DFT results

| Formula | Space group | Case | Functional | Lowest zone-centre optic mode frequency (negative when imaginary) [cm⁻¹] |
|---|---|---|---|---|
| GaAl2PN2 | P3m1 | - | PET-OMAD-S (machine-learned potential) | 102.0 |
| AgHg2GaS4 | I-42m | -1% biaxial strain in the (001) plane | hybrid DFT (HSE06) | 31.22 |
| AlCuIn4S8 | P-42m | on the lattice of CuIn4AlSe8 | hybrid DFT (HSE06) | 49.26 |
| Ge3SiSn4 | Pmm2 | - | PET-MAD-S 1.6 (machine-learned potential) | 36.36 |